Calculated properties

Compound	Symmetry	Method	Result
Ag4Bi7As8	P21/m	r2SCAN+rVV10	unit cell volume (Z = 2) 959.1 Å³
SrNiCuSi	P-3m1	r2SCAN meta-GGA	unit cell volume 151.0 Å³; number of formula units Z 2; volume per atom 18.87 Å³
RbBaBi	P63/mmc	LAK	unit cell volume 267.4 Å³; number of formula units Z 2; volume per atom 44.57 Å³
Al5N3Sb2	I4/mmm	r2SCAN meta-GGA	unit cell volume (20 atoms) 311.5 Å³; volume per atom 15.58 Å³
MnCr2SnO6	R3	rigid-ion Morse (force field)	unit cell volume (hexagonal axes, Z = 3) 325.6 Å³
Ru5CoNi2	I4/mmm	r2SCAN meta-GGA	unit cell volume 201.2 Å³; number of atoms in the cell 16
In2NAs	Pmn21	DFT (PBE)	unit cell volume (8 atoms) 173.8 Å³
Dy4CrMn3BeB15	Pm	r2SCAN meta-GGA	unit cell volume 236.4 Å³; number of atoms in the cell 24; volume per atom 9.850 Å³
LaAu4Zn6	P-6m2	r2SCAN meta-GGA	unit cell volume (11 atoms) 198.1 Å³; volume per atom 18.01 Å³
tetragonal Heusler Rh2FeSn	-	revPBE	unit cell volume 124.0 Å³; number of atoms in the cell 8
HfTi3O8	C2/m	DFT (PBEsol)	unit cell volume 260.0 Å³; number of atoms in the cell 24
Co2Ni5Rh4	C2/m	r2SCAN meta-GGA	unit cell volume 264.0 Å³; number of atoms in the cell 22